GW (G₀W₀@r2SCAN) predicts that ordered AgGaTe$_{0.5}$Se$_{1.5}$ in C2 has a renormalisation factor Z at the valence-band maximum of 0.76 and a Z(CBM) of 0.79.
DFT-r2SCAN predicts that a dilute carbon dopant on a germanium site in TiSi2-type TiGe$_2$ has a solution energy E$_{sol}$ at solute saturation of 4.13 eV and a misfit volume ΔV of -7.7 Å³ per solute atom.
DFT-r2SCAN gives ordered Mg$_{0.4}$Zn$_{0.6}$Se$_{0.2}$S$_{0.8}$ in I$\bar{4}$m2 a low-frequency dielectric constant of 7.8.
r2SCAN+rVV10 gives Bi$_4$SbS$_7$ in Cm a main component V$_{zz}$ of the EFG tensor at Sb of 8.65 ×10²¹ V/m², an asymmetry parameter of the electric field gradient at Sb of 0.49, an unsigned quadrupole coupling constant (QCC) of Sb of 114 MHz and a max. NQR freq. (Sb) of 32.7 MHz.
r2SCAN with spin–orbit coupling predicts that Cs2Cd3SiAs4 in C222 has a valence-band spin-splitting energy of 13 meV, a magnitude of the conduction-band spin splitting of 0.00 meV and a conduction-band spin-splitting coefficient α of 0.08 eV Å.
DFT-HSE06 gives Ruddlesden-Popper Ba$_2$SnO$_4$ a lowest optical phonon frequency at Γ (imaginary shown as negative) of 87.35 cm-1.
DFT-r2SCAN gives Pt and Si on each other's sites in SrPtSi in P213 (charge: 0) an energy cost of swapping two nearby atoms of 2.38 eV.
DFT-r2SCAN predicts that LaNi$_4$Zn in F$\bar{4}$3m has an unscreened Drude plasma frequency ħω_p of 2.96 eV, a lowest plasmon excitation energy of 12.62 eV, a localised surface plasmon Q factor (−ε$_1$/ε$_2$) for 633 nm light of 0.33, a solar-weighted absorptance of an optically thick sample of 40 %, a luminous transmittance of a 10 nm thick film of 25 % and a ⟨ε$_2$^inter⟩ (800–2500 nm) of 45.
DFT-HSE06 predicts that the (001) facet of Sr$_4$Hf$_3$SnO$_{12}$ in P$\bar{1}$ (top layer Sr$_2$O$_2$, then 2 O and HfSn, from the bulk band edges) has a surface ionization potential of 5.16 eV.
optB86b-vdW predicts that half-Heusler TiPtSn has a calculated energy band gap of 0.81 eV.
DFT-r2SCAN gives a neutral Rh vacancy in Rh₃TmC in Pm3̄m (Rh-rich chemical potentials) an unrelaxed defect formation energy of 1.81 eV and a change in net magnetisation with 4f moments omitted of 0.0 Bohr magnetons.
DFT-r2SCAN predicts that Mg$_8$RhGa$_2$ in C2/m has a spectral reflectance R(λ) at 450 nm of 70 %, a spectral reflectance R(λ) at 550 nm of 69 %, a spectral reflectance R(λ) at 633 nm of 68 % and a spectral reflectance R(λ) at 650 nm of 69 %.
r2SCAN with spin–orbit coupling gives CaCo2P2 in I4/mmm a magnetization due to electron spin of 0.23 T.
r2SCAN+rVV10 predicts that the (100) facet of Ba$_2$YInSe$_5$ in Cmc2$_1$ (top layer Ba$_2$YInSe$_5$, then Ba$_2$YInSe$_5$) has a Δz of surface In (positive away from the slab center) of -0.33 Å, a Δz of surface Y (positive away from the slab center) of -0.46 Å and a Δz of surface Ba (positive away from the slab center) of -0.14 Å.
DFT-r2SCAN predicts that Ba$_3$RhGa$_3$ in C2/m has a main component V$_{zz}$ of the EFG tensor at Rh of -6.26 ×10²¹ V/m² and an asymmetry parameter of the electric field gradient at Rh of 0.16.
r2SCAN with HSE06 band edges gives a zirconium dopant on a lanthanum site in C-type La$_2$O$_3$ (8a (0, 0, 0), allowed μ$_i$ giving the lowest defect ΔH$_f$) a ΔE$_f$(q = +1) with the Fermi energy at the VBM of -3.44 eV, a ΔE$_f$(q = 0) with the Fermi energy at the VBM of 0.94 eV and a ΔE$_f$(q = -1) with the Fermi energy at the VBM of 6.18 eV.